At the GGA-PBE level, GaInN2 (No. 156) shows a volume of the unit cell of 55.63 Å³ and a number of formula units Z of 1.

According to r²SCAN, KBiHf2O6 (Fm-3m) has a volume of the unit cell (40 atoms) of 548.5 Å³.

At the GGA-PBEsol level, Ga2Al2PN3 (No. 160) shows a volume of the unit cell (hexagonal axes, 24 atoms) of 307.2 Å³.

At the HSE06 level, LuMn2Ge2 (No. 69) (remark: doubtful) shows a volume of the unit cell (20 atoms) of 371.7 Å³.

According to r2SCAN+U+rVV10, Ca2TiWO6 (No. 14) has a volume of the unit cell of 230.6 Å³ and a number of atoms in the cell of 20.

At the r2SCAN+U level, SrO2 (I4/mmm) shows a volume of the unit cell of 83.52 Å³ and a number of formula units Z of 2.

At the r²SCAN level, Li2TiO2 (No. 194) shows a volume of the unit cell of 83.70 Å³ and a number of atoms in the cell of 10.

According to GGA-PBE, lead zirconate titanate 50/50 (No. 99) has a volume of the unit cell of 142.7 Å³ and a number of atoms in the cell of 10.

According to r²SCAN, Y2Au6Zn (P-3m1) has a volume of the unit cell of 179.9 Å³, a number of formula units Z of 1 and a volume per atom of 19.99 Å³.

According to MACE-MPA-0 (machine-learned potential), GeS2O6 (No. 14) has a volume of the unit cell of 254.2 Å³, a number of atoms in the cell of 18 and a volume per atom of 14.12 Å³.

At the r2SCAN+rVV10 level, KAcTe2 (No. 166) shows a volume of the unit cell (hexagonal axes) of 488.9 Å³ and a number of atoms in the cell of 12.

At the MACE-MPA-0 (machine-learned potential) level, Au2AgSn (No. 123) shows a volume of the unit cell of 79.78 Å³, a number of atoms in the cell of 4 and a volume per atom of 19.95 Å³.

At the GGA-PBEsol level, nickel(IV) oxide (No. 87) shows a volume of the unit cell of 249.4 Å³ and a number of atoms in the cell of 24.

According to r²SCAN, Ca2CuSe3 (No. 193) has a volume of the unit cell of 278.5 Å³ and a number of atoms in the cell of 12.

According to vdW-DF, ZrSn2S6 (P-31m) has a volume of the unit cell of 230.8 Å³ and a number of atoms in the cell of 9.

At the HSE06 level, hexagonal tungsten monocarbide shows a volume of the unit cell (Z = 1) of 20.57 Å³.